DFT results

Crystal, Symmetry, Method, Result
In4N3Br2Cl, "Cm, monoclinic", PBEsol, unit-cell volume 433.0 Å³; number of atoms in the cell 20
tetragonal BaC2, I4/mmm, r2SCAN, unit cell volume 138.8 Å³; number of formula units Z 2
Al4GeO8, "C2/m, monoclinic", SevenNet-l3i5+D3(BJ) (machine-learned potential), cell volume V 260.5 Å³; number of formula units Z 2
PdTiSi2, "Pmc2_1, orthorhombic", PBEsol, unit cell volume 115.7 Å³; number of formula units Z 2
Ir2NiRuAl4, Cmmm, PBEsol, volume of the unit cell (16 atoms) 206.9 Å³
SnSr6SiNF, "F-43m, cubic", r²SCAN+SOC, cell volume 1100 Å³; number of atoms in the cell 40
Ir2RuMn, "P4/mmm, tetragonal", r2SCAN, volume of the conventional unit cell (Z = 1) 55.04 Å³
AlNiSrSi2, "R-3m, rhombohedral", r2SCAN, "cell volume V (hexagonal axes, Z = 6) 562.2 Å³"
SnSr2Sb2, "Cmc2_1, orthorhombic", PET-OMat-S (machine-learned potential), unit cell volume 709.9 Å³; number of formula units Z 4
Pb2CaCl6, I4/mmm, LDA, cell volume V 469.7 Å³; number of formula units Z 2
rock-salt scandium monoselenide, -, SevenNet-0 (machine-learned potential), unit cell volume 164.4 Å³; number of formula units Z 4
AlIn2As3, "I-4m2, tetragonal", PET-OMat-S (machine-learned potential), cell volume V (Z = 2) 329.1 Å³; volume per atom 27.43 Å³
Ga4InSb5, "Imm2, orthorhombic", MACE-MPA-0+D3(BJ) (machine-learned potential), unit-cell volume 596.5 Å³; number of atoms in the cell 20; volume per atom 29.83 Å³
BaMg5Cu2, Immm, r2SCAN, cell volume V (16 atoms) 381.0 Å³
Sc8Zr2ZnHg, I4/mmm, HSEsol, unit cell volume (24 atoms) 544.0 Å³
AgSbSn2, P4/mmm, WC, volume of the conventional unit cell 97.36 Å³; number of atoms in the cell 4
ZnHgCd2Se4, "P3m1, trigonal", Stillinger-Weber (force field), cell volume 211.4 Å³; number of atoms in the cell 8
hcp elemental gadolinium, "P6_3/mmc, hexagonal", PBEsol, volume of the unit cell 62.71 Å³; number of atoms in the cell 2
Ni2Pt2Fe, "R3m, rhombohedral", PET-OMat-S (machine-learned potential), "unit cell volume (hexagonal axes, Z = 3) 198.3 Å³"
ZrAg5, C2/m, r2SCAN, conventional cell volume 216.5 Å³; number of formula units Z 2
La2CaSe4, "Fd-3m, cubic", PBEsol, unit cell volume (56 atoms) 1867 Å³
VMoO6H, "P-1, triclinic", r²SCAN+D4, conventional cell volume (Z = 2) 205.2 Å³; volume per atom 11.40 Å³
SnTi3, "Pm-3m, cubic", PBEsol, unit cell volume 70.12 Å³; number of atoms in the cell 4; volume per atom 17.53 Å³
Ru3Nb2Ge2, "R3m, rhombohedral", r2SCAN, unit cell volume (hexagonal axes) 332.8 Å³; number of atoms in the cell 21
LaGa2, P6/mmm, MACE-MPA-0 (machine-learned potential), volume of the conventional unit cell (3 atoms) 72.55 Å³; volume per atom 24.18 Å³
Nb5ZrN6, "Cmmm, orthorhombic", r2SCAN, volume of the conventional unit cell (Z = 2) 263.4 Å³; volume per atom 10.97 Å³
TlGa3InSb5, "R3m, rhombohedral", r2SCAN, "unit cell volume (hexagonal axes, 30 atoms) 952.9 Å³"
Zn3Be3Te4Se2, "P1, triclinic", r2SCAN, conventional cell volume (12 atoms) 283.4 Å³; volume per atom 23.61 Å³
Ta2WB6, R-3m, AM05, "unit cell volume (hexagonal axes, 27 atoms) 240.3 Å³"
Ga4Ag4La3, "Immm, orthorhombic", r2SCAN, cell volume (Z = 2) 504.7 Å³
AlGa5P3N3, "P3m1, trigonal", PBEsol, conventional cell volume (Z = 1) 186.4 Å³
Pt3Nb, "I4/mmm, tetragonal", SOGGA, unit cell volume 121.6 Å³; number of atoms in the cell 8